Calculated properties

At the HSE06+D3(BJ) level, VMo3S7Te (Pm, monoclinic) shows a density of states within about 0.4 eV of the Fermi level of 0.247 states/eV per atom.
At the DFT-PBEsol level, the Pt-Au compound PtAu (P4/nmm, tetragonal) ((4+4) SL) shows a density of states within about 0.4 eV of the Fermi level of 0.836 states/eV per atom.